First-principles data

Ca2NiPt3Al4 [P-4m2] was studied in r2SCAN meta-GGA (remark: metallic, and in good metals electrons carry most of the heat), where its Pugh's ductility index (B/G) equals 4.75, its longitudinal wave speed c$_L$ equals 4.27 km/s, its S-wave velocity V$_S$ equals 1.73 km/s, its average elastic wave velocity v$_m$ equals 1.96 km/s, its T$_D$ equals 222 K and its minimal lattice thermal conductivity (k$_{min}$) equals 0.62 W/m·K.
Within r2SCAN meta-GGA, Na$_2$NiZnO$_4$ [P2/m, monoclinic] is found to have a frequency of the lowest Γ-point optical mode (negative values denote imaginary frequencies) of 140.1 1/cm.
Ca$_3$NiAl$_3$Sn$_2$ [P-62m, hexagonal] was studied in r2SCAN meta-GGA (remark: metallic, and in good metals electrons carry most of the heat), where its Pugh's ductility index (B/G) equals 1.40, its longitudinal wave speed c$_L$ equals 5.37 km/s, its S-wave velocity V$_S$ equals 3.25 km/s, its average elastic wave velocity v$_m$ equals 3.59 km/s, its T$_D$ equals 380 K and its minimal lattice thermal conductivity (k$_{min}$) equals 0.84 W/m·K.
PbSn$_4$SeTe$_4$ [I4mm, tetragonal] was studied in HISS, where its computed energy gap equals 0.42 eV.
CrV2O6 [Pc] was studied in r2SCAN+U, where its bulk modulus B$_0$ equals 173 GPa.
Within HSE06 hybrid DFT, interstitial Be in MgBeSe2 [I-42d] is found to have a transition level ε(0/2+) measured from the VBM of 2.51 eV and a transition level ε(0/2+) measured down from the CBM of 1.14 eV.
SrMo$_3$(BO$_3$)$_4$ [P1, triclinic] was studied in r2SCAN+U, where its effective electron mass at 3° to the [110] direction equals 20 m_0.
Ta$_4$C$_3$N [Pm-3m, cubic] was studied in r2SCAN meta-GGA, where its shear elastic modulus equals 213 GPa, its Young's modulus equals 529 GPa, its Poisson ratio equals 0.24, its ρ$_{calc}$ equals 14.6 g/cc, its incompressibility K equals 344 GPa and its Ranganathan–Ostoja-Starzewski anisotropy index equals 0.48.